First-principles data

Q: What does MACE-MPA-0 (machine-learned potential) give for cubic AgCu$_7$ [Fm$\bar{3}$m, cubic]?
A: The unit cell volume (Z = 4) is 411.5 Å³.